Computed values

SrTiO3 (R3m) was studied in PBEsol (remark: doubtful), where its orientationally averaged effective hole mass (harmonic average) equals 1.132 mₑ. Cu2Al3 (P-3m1) (uniaxial strain ε = +1% along [11-20]) was studied in r2SCAN, where its mean ε_trans equals -0.248 %. Zr2Rh4Ir2B (I4/mmm) was studied in r2SCAN, where its quadrupole asymmetry parameter for boron equals 0.00, its B quadrupolar coupling magnitude equals 0.410 MHz and its highest-frequency B NQR line equals 0.205 MHz. Within r2SCAN with spin–orbit coupling, mobile holes (h⁺) in LiTaO3 (Cmcm) is found to have a max. power factor/τ (T = 300 K) of 13 ×10¹⁰ W/(m K² s), a max. power factor/τ (T = 600 K) of 39 ×10¹⁰ W/(m K² s) and a max. power factor/τ (T = 900 K) of 53 ×10¹⁰ W/(m K² s). Within HSE06, La2(SeO3)3 (P-1) is found to have a computed energy band gap of 5.5 eV. Within r2SCAN+rVV10, BSe (P-62c) is found to have a heat of formation of -0.2 eV/atom. RbAg2AuS2 (C2/m) was studied in r2SCAN+rVV10 shifted to the HSE06 gap, where its refractive index at 12° from [001] at a wavelength of 589 nm equals 2.41, its b-axis refractive index at 589 nm equals 2.53 and its index of refraction at 589 nm along a principal axis tilted 14° from a equals 2.74. the RuAl(110)/AlSb(110) interface was studied in r2SCAN+rVV10 (remark: this method failed a lab check: work of separation), where its ideal work of separation (W_sep) equals 2.51 J/m^2. Zr2TiIr2 (Immm) was studied in r2SCAN, where its Zr 4d electron count per atom (filled states) equals 3.0, its mean energy of the filled zirconium 4d states measured from the Fermi level equals -2.33 eV, its Ti 3d electron count per atom (filled states) equals 2.9, its mean energy of the filled titanium 3d states measured from the Fermi level equals -2.17 eV, its Ir 5d electron count per atom (filled states) equals 7.9 and its mean energy of the filled iridium 5d states measured from the Fermi level equals -3.44 eV. Neutral titanium on the rhodium site (TiRh) (next to 4 Mg, 6 Rh and 4 Ti) in MgTi2Rh3 (P4/mmm) (relative to the pure elements, supercell of 24 atoms) was studied in r2SCAN+SOC, where its E_f equals 2.5 eV. HgCdTe2 (Cm) was studied in r2SCAN with spin–orbit coupling (remark: The undoped crystal's own electrons and holes change the coefficient by 10 μV/K or more up to 10¹⁸ per cm³ at 300 K, up to 10¹⁹ at 600 K and up to 10²⁰ at 900 K, and the second set's often at heavier doping and lower temperature too. Those values, of which some even have their sign reversed, hang on the gap, and on giving electrons and holes the same relaxation time. r2SCAN usually makes a gap too narrow. HSE06 gives these bands a gap of 0.45 eV), where its undoped electrical conductivity over relaxation time along the best-conducting direction at 300 K equals 0.095 ×10¹⁸ per Ω m s, its undoped electrical conductivity over relaxation time along the best-conducting direction at 600 K equals 0.59 ×10¹⁸ per Ω m s, its undoped electrical conductivity over relaxation time along the best-conducting direction at 900 K equals 1.4 ×10¹⁸ per Ω m s, its undoped σ/τ along the second-best conducting axis at 300 K equals 0.094 ×10¹⁸ per Ω m s, its undoped σ/τ along the second-best conducting axis at 600 K equals 0.58 ×10¹⁸ per Ω m s and its undoped σ/τ along the second-best conducting axis at 900 K equals 1.3 ×10¹⁸ per Ω m s. Zr5InSn3 (P63/mcm) was studied in r2SCAN, where its optical reflectivity R at 450 nm equals 45 %, its optical reflectivity R at 550 nm equals 48 %, its optical reflectivity R at 633 nm equals 52 % and its optical reflectivity R at 650 nm equals 53 %.